First-principles data

Cs3PmDy2Te6 in C2/m by r²SCAN+rVV10 => volume of the unit cell 943.0 Å³, number of formula units Z 2
TiWO5 in Amm2 by PBEsol => unit cell volume (14 atoms) 181.1 Å³
Hf3Nb3C4 in P3m1 by PBEsol => cell volume V 138.2 Å³, number of formula units Z 1
orthorhombic Si₃TiO₈ in Cmmm, No. 65 by AM05+U => volume of the unit cell 233.6 Å³, number of atoms in the cell 24, volume per atom 9.732 Å³
TmWIr6 in P4/mmm by r2SCAN => unit cell volume 121.4 Å³, number of formula units Z 1, volume per atom 15.17 Å³
monoclinic Ti₂Mo₅ in C2/m, No. 12 by MACE-MPA-0 (machine-learned potential) => cell volume V (Z = 2) 222.1 Å³
monoclinic Na₄P₂Se₆ in C2/m, No. 12 by r²SCAN+rVV10 => volume of the unit cell (24 atoms) 608.4 Å³
tetragonal Na₂Mn₂CuP₂Cl in P4/nmm, No. 129 by r²SCAN+rVV10 => unit cell volume 286.6 Å³, number of formula units Z 2, volume per atom 17.91 Å³
cubic Li₃Ni₄Zn₅Ga₄ in P-43m, No. 215 by r2SCAN => cell volume V 198.7 Å³, number of atoms in the cell 16
4H-silicon by GFN1-xTB (tight binding) => unit-cell volume (8 atoms) 176.0 Å³, volume per atom 22.00 Å³
wurtzite ZnS in P63mc by PBE => volume of the unit cell (Z = 2) 80.72 Å³
rhombohedral Y₂In₂AlGa₃O₁₂ in R3, No. 146 by SevenNet-l3i5+D3(BJ) (machine-learned potential) => unit cell volume (hexagonal axes) 695.5 Å³, number of formula units Z 3
orthorhombic ZnInO(PO₄) in P2₁2₁2₁, No. 19 by r²SCAN+rVV10 => conventional cell volume (Z = 4) 380.8 Å³
monoclinic SnPbC₃Si₃ in Pm, No. 6 by SOGGA => unit-cell volume (8 atoms) 120.9 Å³
orthorhombic NaSr₂SbO₄ in Pmn2₁, No. 31 by r2SCAN => unit-cell volume 262.7 Å³, number of formula units Z 2, volume per atom 16.42 Å³
tetragonal Zr₂Pd₂Bi in P4/mbm, No. 127 by r2SCAN => unit cell volume 201.9 Å³, number of formula units Z 2
orthorhombic CdSbP in I2₁2₁2₁, No. 24 by HSE06 => volume of the conventional unit cell (12 atoms) 319.8 Å³
orthorhombic Na₂SiAs₂ in Ibam, No. 72 by rev-vdW-DF2 => unit cell volume 480.2 Å³, number of atoms in the cell 20, volume per atom 24.01 Å³
LaZn2 in Imma by PBE => unit cell volume 270.2 Å³, number of formula units Z 4
triclinic Nb₂VSe₉ in P-1, No. 2 by r²SCAN+rVV10 => conventional cell volume (Z = 4) 1018 Å³, volume per atom 21.21 Å³
wurtzite gallium phosphide by r2SCAN => unit cell volume 81.01 Å³, number of formula units Z 2
X2-Y2SiO5 in C2/c by HSE06 => unit cell volume (64 atoms) 860.8 Å³, volume per atom 13.45 Å³
V2Ag in Fmmm by HSE12s => conventional cell volume 173.8 Å³, number of atoms in the cell 12
BaNiBr6 in R-3m by PBEsol => unit-cell volume (hexagonal axes) 658.5 Å³, number of atoms in the cell 24
VPt2 in I4/mmm by r²SCAN-L => unit-cell volume (Z = 2) 90.10 Å³
Mg2ZrO4 in Imma by MACE-MPA-0 (machine-learned potential) => unit-cell volume (Z = 4) 342.3 Å³
monoclinic Li₅NiCo₃Si₃O₁₂ in Pc, No. 7 by r²SCAN+U => unit cell volume 495.4 Å³, number of formula units Z 2, volume per atom 10.32 Å³
orthorhombic BaPbZr₂O₆ in Pmm2, No. 25 by PBEsol => unit cell volume (10 atoms) 146.1 Å³
orthorhombic thallium(I) orthovanadate in Imm2, No. 44 by HISS => conventional cell volume (Z = 2) 319.2 Å³
trigonal YScInN₃ in P3m1, No. 156 by PBEsol => cell volume 75.77 Å³, number of atoms in the cell 6, volume per atom 12.63 Å³
hexagonal iron platinum in P-6m2, No. 187 by PBEsol => volume of the conventional unit cell (2 atoms) 26.97 Å³
cubic copper(I) telluride in F-43m, No. 216 by PET-MAD-S 1.6 (machine-learned potential) => volume of the unit cell (Z = 4) 218.5 Å³, volume per atom 18.21 Å³